BaCu8P4 (space group I4/m) by r2SCAN meta-GGA -> ε″ (interband, 0.5 eV) 26, ε″ (interband, 0.75 eV) 9.2, ε″ (interband, 1 eV) 7.9, ε″ (interband, 1.25 eV) 12, ε″ (interband, 1.5 eV) 13, ε″ (interband, 2 eV) 10
Cu2S2SiTe2Zn (space group C2) by r2SCAN meta-GGA (remark: without LO-TO splitting) -> highest optical phonon frequency at Γ 458 cm^-1
ClSiTe (space group C2/m) by r2SCAN+rVV10 -> enthalpy of formation -0.6 eV atom⁻¹
Ba3Bi4O9 (space group R32) by r2SCAN meta-GGA -> hole effective mass (harmonic mean over directions) 0.728 m_e, Hill-averaged shear modulus GH 20.74 GPa, Young's modulus E in the Hill approximation 51.78 GPa, Voigt-Reuss-Hill Poisson ratio ν_VRH 0.248, polycrystalline longitudinal sound velocity 2.919 km/s
In6La5Sc (space group Immm) by r2SCAN meta-GGA -> ε″ (interband, 0.5 eV) 33, ε″ (interband, 0.75 eV) 46, ε″ (interband, 1 eV) 46, ε″ (interband, 1.25 eV) 38, ε″ (interband, 1.5 eV) 30, ε″ (interband, 2 eV) 23
GeBiTe3 (space group P-1) by DFT (PBEsol) -> cell length a 4.194 Å, cell length b 6.078 Å, lattice parameter c 12.02 Å
La2Pd5Zn4 (space group Fmmm) by r2SCAN meta-GGA -> ε″ (interband, 0.5 eV) 91, ε″ (interband, 0.75 eV) 51, ε″ (interband, 1 eV) 36, ε″ (interband, 1.25 eV) 28, ε″ (interband, 1.5 eV) 24, ε″ (interband, 2 eV) 13
Gd2Si2O7 (space group P21/c) by HSE06, on the structure from r2SCAN, of the electrons alone, at long wavelengths -> linear birefringence 0.029, refractive index n 1.830
ScRh4In3 (space group I4/mmm) by r2SCAN meta-GGA -> L* value 75, redness (a*) 0.00, CIE 1976 b* coordinate 3, chroma C* 3
Pt6Rh2V (space group C2/m) by r2SCAN meta-GGA -> shear modulus G 107 GPa, modulus of elasticity 281 GPa, Poisson's coefficient ν 0.32, ρ 17.9 g/cm3, bulk modulus under hydrostatic loading 253 GPa, universal anisotropic index 0.38
In3Mg3Pt2Rh (space group P-62m) by r2SCAN meta-GGA -> calculated energy gap 0.0 eV
AgMg2Pd (space group P4/mmm) by r2SCAN meta-GGA -> EFG asymmetry parameter η at the Ag site 0.00
WAlGe (space group P3212) by r2SCAN meta-GGA -> ε″ (interband, 0.5 eV) 25, ε″ (interband, 0.75 eV) 9.0, ε″ (interband, 1 eV) 13, ε″ (interband, 1.25 eV) 12, ε″ (interband, 1.5 eV) 13, ε″ (interband, 2 eV) 16
scheelite-type BaO4W by r2SCAN shifted to the HSE06 gap -> long-wavelength refractive index 1.88, high-frequency relative permittivity 3.52, n(589 nm) 1.91, Δn (long-wavelength limit) 0.021, birefringence at a wavelength of 589 nm 0.022, Vd 42; vs measured: refractive index = 1.84 (tetragonal, at 1064 nm)
AlAsSeZn (space group R3m), at T = 600 K by r2SCAN meta-GGA -> κL,a 8.6 W/m-K, b-axis lattice thermal conductivity 8.6 W/m-K, c-axis lattice thermal conductivity 7.1 W/m-K
Br12Ge5Sr (space group C2/m) by r2SCAN+rVV10 -> energy above the hull (EAH) 31 meV/atom, cohesive energy 3.07 eV atom⁻¹, ρ 4.29 g/cm3